DFT results

tetragonal Sr6P3O2 (I4/mmm, tetragonal) by r2SCAN+rVV10 -> ε″ (interband, 0.5 eV) 18, ε″ (interband, 0.75 eV) 3.1, ε″ (interband, 1 eV) 5.1, ε″ (interband, 1.25 eV) 1.5, ε″ (interband, 1.5 eV) 0.46, ε″ (interband, 2 eV) 0.69
cubic Ag3TaTe4 (P-43m, cubic) by r2SCAN+rVV10 -> formation energy per atom -0.21 eV/atom